1. Cd6STe5 (space group P3m1): GGA-PBEsol volume per atom 32.6 A^3/atom
2. monoclinic Ba6PdP2 (space group C2/m): r2SCAN+rVV10 B0 14 GPa
3. hexagonal Zr6RhAl2 (space group P-62m): r²SCAN ρ × λ (worst axis) 22.8 ×10⁻¹⁶ Ω m²
4. orthorhombic TeO3 (space group Pnna): r²SCAN conduction-band density-of-states effective mass 0.45 m₀, effective density of states for electrons at T = 300 K 7.5e+18 cm⁻³, energy offset of the second conduction band from the first 1.63 eV, effective mass of holes 2.9 m₀, hole density-of-states effective mass 3.6 m₀, Nv at 300 K 1.7e+20 cm⁻³
5. hexagonal La3AgSiSe7 (space group P6_3): r²SCAN number of 4p electrons per selenium atom in filled states 4.6, occupied Se 4p band centre relative to the VBM -2.09 eV
6. tetragonal MgBeSe2 (space group I-42d): r²SCAN (remark: signs depend on the cell's orientation) nonlinear optical coefficient d14 3.72 pm/V
7. Heusler ScNi2In: GGA-PBEsol total magnetic moment per atom 0.00 μ_B/atom
8. moganite (SiO2), interstitial hydrogen (H_i): r2SCAN with HSE06 band edges E(-1/+1) - E_VBM 5.03 eV, E_CBM - E(-1/+1) 2.74 eV
9. orthorhombic Ca2Fe2O7 (space group Imma): HSE theoretical Eg (direct) 0.36 eV
10. (1 0 0) tetragonal BaGa3Al surface (space group I4mm), 9.1 Å film: r2SCAN+SOC surface energy 0.78 J m-2
11. monoclinic FrHBrCl (space group Pm): r2SCAN+rVV10 volume per atom 37.0 A^3/atom
12. La2Rh2Pd (space group P4/mbm), (100) surface, 11.0 Å film: r²SCAN workfunction 3.05 eV